Compound  Case  Theory  Remark  Surface energy [J m⁻²]
magnesiochromite (Cr2MgO4)  (310) surface  DFT (r2SCAN)  may be polar  2.04